Computed values

compound & space group & theory & remark & magnetic moment per formula unit [μB] \\
\hline
hexagonal Ni6CoPt & #187 & WC & - & 5.9 \\
rhombohedral Cu3ZnS3Cl & #160 & r2SCAN & - & 0.00 \\
tetragonal FePb4 & #124 & PBEsol & another spin order may be lower & 1.82 \\
Li4Ti3Nb2V3O16 & Cm & r2SCAN & the magnetic order is undecided & 0.50 \\
VCo5 & Cmmm & PBEsol & doubtful & 4.41 \\
cubic Co4B6O13 & #217 & r2SCAN & - & 0.00 \\
monoclinic Na3GeTe3 & #14 & r2SCAN+rVV10 & - & 0.00 \\
rhombohedral BaVF6 & #166 & PBEsol & another spin order may be lower & 1.00 \\
orthorhombic La11Zn4Al9 & #65 & r2SCAN & - & 1.05 \\
CrRu2Sn & R-3m & LDA & - & 0.00 \\
Fe12Si3Ge & Pm-3m & PBEsol & another spin order may be lower & 19.36 \\
triclinic MnIn2F6 & #2 & r2SCAN+U & - & 0.00 \\
orthorhombic Tl2Cu6Zn2Te9 & #71 & r2SCAN & - & 0.00 \\
SrMn2F6 & P-31m & r2SCAN+U+rVV10 & the magnetic order is undecided & 10.00 \\
tetragonal BiNiO2S & #99 & r2SCAN+rVV10 & another spin order may be lower & 1.38 \\
orthorhombic Th2RuPtPb & #26 & r2SCAN & - & 0.00 \\